First-principles data

| compound | symmetry | functional | unit cell volume [Å³] | number of formula units Z |
|---|---|---|---|---|
| BeSiAsP | Cc, monoclinic | HSE06 | 282.7 | 4 |
| SrInSn4 | Immm, orthorhombic | SCAN+rVV10 | 342.5 | 2 |